Simulation summary

According to r2SCAN+rVV10 with HSE06 band edges, Fm-3m PbS(110) on I-42d CuGaTe2(110) has a barrier height for holes going from PbS to CuGaTe2 of -0.300 eV and a barrier height for electrons going from CuGaTe2 to PbS of -1.06 eV. At the r2SCAN+rVV10 with HSE06 band edges level, I4/mmm Na2HgO2(001) on Fd-3m Si(100) shows a barrier height for holes going from Na2HgO2 to Si of -0.301 eV and a barrier height for electrons going from Si to Na2HgO2 of 1.37 eV. At the r2SCAN+rVV10 with HSE06 band edges level, the P6_3/mmc K3Sb (0001)/P6_3/mmc MoTe2 (0001) interface shows a barrier height for holes going from K3Sb to MoTe2 of 0.694 eV and a barrier height for electrons going from MoTe2 to K3Sb of 0.354 eV. At the r2SCAN+rVV10 with HSE06 band edges level, the Pnna GeAsSe (001)/P6_3mc ZnO (10-10) interface shows a barrier height for holes going from GeAsSe to ZnO of 0.463 eV and a barrier height for electrons going from ZnO to GeAsSe of 0.219 eV.